Calculated properties

DFT (r2SCAN) run on AuSn2 with Pt on 4 of 8 Au sites and Ga on 2 of 16 Sn sites finished: volume change vs. the unreacted elements = 0.0761 %, heat of formation (ΔH_form) = -0.325 eV/atom, energy relative to competing phases = 0.035 eV/atom
DFT (r2SCAN) run on Zn2PbAs2 (space group P-3m1) finished: E_above_hull = 0.0 meV/atom, atomization energy per atom = 2.50 eV per atom, total density of states (TDOS) at E_F = 0.05 per eV per atom, Sommerfeld parameter γ from the bare DOS at E_F = 0.60 mJ/(mol K²), mass density = 7.32 g/cm^3, energy of formation including the spin-orbit interaction = -0.166 eV per atom
DFT (r2SCAN) run on La4Ni2Al5 (space group P2/m) finished: E_above_hull = 237 meV/atom, atomization energy per atom = 4.21 eV per atom, total density of states (TDOS) at E_F = 0.71 per eV per atom, Sommerfeld parameter γ from the bare DOS at E_F = 18.5 mJ/(mol K²), mass density = 5.13 g/cm^3
r²SCAN+rVV10 run on NaCdSb (space group Pnma) finished: Cv (T = 50 K) = 38.1 J/(mol K), Cv (T = 100 K) = 61.2 J/(mol K), Cv (T = 200 K) = 70.8 J/(mol K), Cv (T = 298 K) = 72.9 J/(mol K), Cv (T = 600 K) = 74.4 J/(mol K), Cv (T = 1000 K) = 74.7 J/(mol K)
DFT (r2SCAN) run on LaIrAl6 (space group P4/mmm) finished: wavenumber of the lowest-lying optical phonon at the Brillouin zone centre (negative if imaginary) = 75.30 cm-1, average linear thermal expansion coefficient at 300 K = 8.806 ppm/K, Grüneisen coefficient at a temperature of 300 K = 1.328, constant-pressure heat capacity (Cp) at 300 K = 182.48 J/(mol K), 298.15 K entropy = 223.28 J/(mol K)
PBEsol+DMFT run on Ti4SnN2O (space group P-6m2) finished: electronic specific-heat coefficient γ = 12.456 mJ/(mol K²)
PBEsol+DMFT run on Ta2TiC3 (space group I4/mmm) finished: electronic specific-heat coefficient γ = 4.584 mJ/(mol K²)
DFT (r2SCAN) run on DyRh5Si3 (space group P63/m) finished: E_above_hull = 16 meV/atom, total density of states (TDOS) at E_F = 0.36 per eV per atom, Sommerfeld parameter γ from the bare DOS at E_F = 7.65 mJ/(mol K²), mass density = 9.47 g/cm^3
DFT (r2SCAN) run on YPd6Au2 (space group P42/mnm) finished: E_above_hull = 0.0 meV/atom, atomization energy per atom = 4.41 eV per atom, total density of states (TDOS) at E_F = 0.39 per eV per atom, Sommerfeld parameter γ from the bare DOS at E_F = 8.28 mJ/(mol K²), mass density = 12.54 g/cm^3, energy of formation including the spin-orbit interaction = -0.466 eV per atom
PBEsol+DMFT run on Zr3Ti3Sn2 (space group P-6m2) finished: electronic specific-heat coefficient γ = 23.680 mJ/(mol K²)
DFT (r2SCAN) run on PbBi2CdO6 (space group R3) finished: phonon entropy at 50 K = 37 J/(mol K), phonon entropy at 100 K = 96 J/(mol K), phonon entropy at 200 K = 199 J/(mol K), phonon entropy at 298 K = 279 J/(mol K), phonon entropy at 600 K = 439 J/(mol K), phonon entropy at 1000 K = 563 J/(mol K)
r²SCAN+rVV10 run on Cs2AgVS4 (space group Fddd) finished: Cv (T = 50 K) = 82.4 J/(mol K), Cv (T = 100 K) = 127.2 J/(mol K), Cv (T = 200 K) = 167.2 J/(mol K), Cv (T = 298 K) = 182.4 J/(mol K), Cv (T = 600 K) = 194.4 J/(mol K), Cv (T = 1000 K) = 197.6 J/(mol K)